crystal & space group & case & functional & directionally averaged hole mobility at 300 K [cm²/Vs] & average hole mobility in the strained plane at 300 K [cm²/Vs] \\
\hline
MoSTe & R3m & -1% isotropic strain within the (0001) plane & PBEsol on HSE06 bands+SOC & 105.4 & 131.0 \\
3R-MoTe2 & R3m & -1.5% biaxial strain in the (0001) plane & PBEsol on HSE06 bands+SOC & 109.3 & 163.5 \\